Calculated properties

[r2SCAN meta-GGA] Zn2CoNb (space group #216): energy above hull (E_hull) = 130 meV atom⁻¹, cohesive energy = 3.59 eV atom⁻¹, N(EF) = 0.10 per eV per atom, γ_band = 0.88 mJ/(mol K²), density = 8.60 g/cm3
[r2SCAN meta-GGA] BaCu2Ga (space group R-3m): heat capacity at 50 K and constant volume = 46.0 J/(mol K), heat capacity at 100 K and constant volume = 76.4 J/(mol K), heat capacity at 200 K and constant volume = 92.4 J/(mol K), heat capacity at 298 K and constant volume = 96.4 J/(mol K), heat capacity at 600 K and constant volume = 98.8 J/(mol K), heat capacity at 1000 K and constant volume = 99.6 J/(mol K)
[r2SCAN meta-GGA] PdMnS2 (space group #166): energy above hull (E_hull) = 214 meV atom⁻¹, cohesive energy = 3.89 eV atom⁻¹, N(EF) = 0.30 per eV per atom, γ_band = 2.84 mJ/(mol K²), density = 5.29 g/cm3
[PBEsol+DMFT] Al4NbHf (space group #216): Sommerfeld coefficient γ = 4.974 mJ/(mol K²)
[PBEsol+DMFT] GaRh2V (space group #123): Sommerfeld coefficient γ = 8.196 mJ/(mol K²)
[r2SCAN meta-GGA] In3PtRh2Mg3 (space group #189): energy above hull (E_hull) = 64 meV atom⁻¹, cohesive energy = 3.73 eV atom⁻¹, N(EF) = 0.40 per eV per atom, γ_band = 8.55 mJ/(mol K²), density = 8.54 g/cm3, ΔEf with SOC = -0.512 eV atom⁻¹
[r2SCAN meta-GGA] SnCu2Sc2 (space group #65): energy above hull (E_hull) = 43 meV atom⁻¹, cohesive energy = 4.27 eV atom⁻¹, N(EF) = 0.80 per eV per atom, γ_band = 9.45 mJ/(mol K²), density = 6.13 g/cm3, ΔEf with SOC = -0.448 eV atom⁻¹
[r2SCAN meta-GGA] V3Sr5O13 (space group #176): 300 K volume = 15.75 Å3/atom, theoretical density at a temperature of 300 K = 4.01 g/cm3, bulk modulus K0 in the static approximation = 73 GPa, bulk modulus at 0 K = 71 GPa, bulk modulus at 300 K = 68 GPa, Cp(300 K) = 414 J/(mol K)
[DFT (PBEsol)] RuTiWTa (space group #216): frequency of the lowest Γ-point optical mode (negative values denote imaginary frequencies) = 159.3 cm^-1, orientation-averaged linear thermal expansion coefficient αL(300 K) = 6.458 ppm/°C, Grüneisen constant γ at 300 K = 1.871, Cp at 300 K = 95.64 J/(mol K), S_298.15 = 126.08 J/(mol K)
[PBEsol+DMFT] MnPdCo4 (space group #8): Sommerfeld coefficient γ = 68.46 mJ/(mol K²)
[r²SCAN+rVV10] CaRe3(OH)3S4·3H2O (space group #147): vibrational entropy at 50 K = 32 J/(mol K), vibrational entropy at 100 K = 97 J/(mol K), vibrational entropy at 200 K = 246 J/(mol K), vibrational entropy at 298 K = 375 J/(mol K), vibrational entropy at 600 K = 656 J/(mol K), vibrational entropy at 1000 K = 892 J/(mol K)
[PET-OMAD-S (machine-learned potential)] ordered Na2Se0.25S0.75 (space group #221): orientation-averaged linear thermal expansion coefficient αL(300 K) = 29.20 ppm/°C, Grüneisen constant γ at 300 K = 1.466, Cp at 300 K = 73.80 J/(mol K), S_298.15 = 101.73 J/(mol K)
[r2SCAN meta-GGA] amorphous calcium-zirconium-magnesium-boron (68 at.% Ca, 20 at.% Zr, 5 at.% Mg and 7 at.% B) (remark: a learned potential made the glass; the alloy has partly unmixed): N(EF) = 1.1 per eV per atom, Sommerfeld constant from the bare density of states = 3.0 ×10⁻⁴ k_B/K per atom
[r2SCAN meta-GGA] NiCrNb (space group #38): energy above hull (E_hull) = 120 meV atom⁻¹, cohesive energy = 4.88 eV atom⁻¹, N(EF) = 0.96 per eV per atom, γ_band = 6.75 mJ/(mol K²), density = 8.28 g/cm3
[PBEsol+DMFT] (001)-oriented TiHfGe surface (space group #139), film 22.1 angstroms in thickness: Sommerfeld coefficient γ = 8.964 mJ/(mol K²)
[r2SCAN meta-GGA] K4IrH6 (space group Im-3m): energy above hull (E_hull) = 68 meV atom⁻¹, cohesive energy = 2.59 eV atom⁻¹, N(EF) = 0.21 per eV per atom, γ_band = 5.5 mJ/(mol K²), density = 2.40 g/cm3, ΔEf with SOC = -0.356 eV atom⁻¹
[r2SCAN meta-GGA] In5ZnLa6 (space group #65): energy above hull (E_hull) = 23 meV atom⁻¹, cohesive energy = 3.67 eV atom⁻¹, N(EF) = 0.61 per eV per atom, γ_band = 17.4 mJ/(mol K²), density = 6.70 g/cm3
[r2SCAN meta-GGA] CuCaP2O7 (space group #14): heat capacity at 50 K and constant volume = 25 J/(mol K), heat capacity at 100 K and constant volume = 75 J/(mol K), heat capacity at 200 K and constant volume = 141 J/(mol K), heat capacity at 298 K and constant volume = 180 J/(mol K), heat capacity at 600 K and constant volume = 238 J/(mol K), heat capacity at 1000 K and constant volume = 260 J/(mol K)
[r2SCAN meta-GGA] AuSbO3 (space group #12): heat capacity at 50 K and constant volume = 24.0 J/(mol K), heat capacity at 100 K and constant volume = 45.5 J/(mol K), heat capacity at 200 K and constant volume = 76.0 J/(mol K), heat capacity at 298 K and constant volume = 95.0 J/(mol K), heat capacity at 600 K and constant volume = 115.0 J/(mol K), heat capacity at 1000 K and constant volume = 121.0 J/(mol K)
[r2SCAN meta-GGA] Al2SiO (space group #122): heat capacity at 50 K and constant volume = 12.8 J/(mol K), heat capacity at 100 K and constant volume = 32.8 J/(mol K), heat capacity at 200 K and constant volume = 66.0 J/(mol K), heat capacity at 298 K and constant volume = 81.2 J/(mol K), heat capacity at 600 K and constant volume = 94.4 J/(mol K), heat capacity at 1000 K and constant volume = 98.0 J/(mol K)
[r²SCAN+rVV10] non-crystalline Hf20.5Zr11.3Sr2.4O65.9 (remark: a learned potential made the glass): vibrational entropy S_vib at 300 K = 2.44 k_B per atom, zero-point vibrational energy = 66.5 meV atom⁻¹
[PBEsol+DMFT] InAuCoSb (space group #10), Pm-type order, 67% pairs of dissimilar atoms: Sommerfeld coefficient γ = 7.456 mJ/(mol K²)
[r2SCAN meta-GGA] Sc2AsSe (space group Pmmn): energy above hull (E_hull) = 9 meV atom⁻¹, cohesive energy = 5.12 eV atom⁻¹, N(EF) = 0.37 per eV per atom, γ_band = 3.48 mJ/(mol K²), density = 4.94 g/cm3
[r2SCAN meta-GGA] Cu4Zn8Sn (space group I4/mmm): energy above hull (E_hull) = 91 meV atom⁻¹, cohesive energy = 2.37 eV atom⁻¹, N(EF) = 0.30 per eV per atom, γ_band = 9.1 mJ/(mol K²), density = 7.97 g/cm3, ΔEf with SOC = -0.015 eV atom⁻¹